First-principles data

Rb₃SeO₄F (space group No. 215) by DFT (r2SCAN) => unit-cell volume 191.4 Å³, number of atoms in the cell 9